DFT results

formula & symmetry & system & measured & theory & remark & result \\
\hline
Ti2FeNiIr2Ga2 & P-4m2 & - & - & r2SCAN & - & largest sphere-integrated spin magnetic moment 1.93 Bohr magnetons \\
Ca-Mg-Au compound Ca3Mg2Au3 & P63/mcm & - & - & r2SCAN & - & unscreened intraband plasma energy 3.90 eV; minimum unscreened ħω_p over polarizations 3.66 eV; lowest plasmon energy ħω_pl 10.37 eV; −ε′/ε″ (633 nm) 0.83; solar absorptance α_s (opaque) 31 %; fraction of daylight transmitted by a 10-nm-thick film 34 % \\
calcium gold oxide (CaAu2O4) & I41/a & - & - & r2SCAN & - & energy above the convex hull 0.0 meV atom⁻¹; atomization energy per atom 4.14 eV atom⁻¹; crystal density 9.09 g/cm³; ΔE_f with SOC -1.263 eV atom⁻¹ \\
lanthanum yttrium gallium oxide (LaYGa2O6) & Pmc21 & at T = 600 K & - & r2SCAN & - & median mean free path of heat carriers 17 nm; κ-weighted median phonon speed 3.3 km/s; median τ_ph (heat carriers) 4.5 ps \\
diiron trioxide (Fe2O3) & I212121 & - & Fe2O3 (R-3c): density = 5.25 g/cm³ (288 to 293 K) & HSE06 & - & crystal density 4.87 g/cm³; energy relative to the most stable decomposition products 27 meV atom⁻¹ \\
BaTiO3 & C2221 & interstitial O & - & HSE06 & further charges may be stable & transition level (0/2-) above E_v 2.39 eV; transition level (0/2-) below E_c 1.21 eV \\
WSi & P4/nmm & (101) surface & - & r2SCAN & - & work function 4.83 eV \\
Ti-W-Cu compound Ti2WCu & Fm-3m & - & - & PET-OMat-S (machine-learned potential) & - & frequency of the lowest Γ-point optical mode (negative values denote imaginary frequencies) 162.5 cm^-1 \\
iron molybdenum sulfide (FeMo4S8) & P3m1 & - & - & PBEsol & - & crystal density 5.30 g/cm³; energy relative to the most stable decomposition products 51 meV atom⁻¹; electronic DOS g(E_F) 0.05 per eV per atom \\
yttrium palladium silicide (YPd5Si2) & Immm & - & - & r2SCAN & - & Y 4d PDOS at E_F (states/eV/Y atom) 0.46; Pd 4d PDOS at E_F (states/eV/Pd atom) 0.27; Si 3p PDOS at E_F (states/eV/Si atom) 0.40 \\
lithium gadolinium uranium fluoride (LiGdUF8) & I-4 & - & - & r²SCAN+U & - & average volume per atom 14.1 Å3/atom \\
gallium sesquioxide (Ga2O3) & R-3 & - & Ga2O3 (C2/m): refractive index = 1.93, refractive index = 1.92 (at 589 nm) & r²SCAN shifted to the HSE06 gap & - & refractive index perpendicular to the c axis at 589 nm 1.94; refractive index at 589 nm for light polarized along c 1.89 \\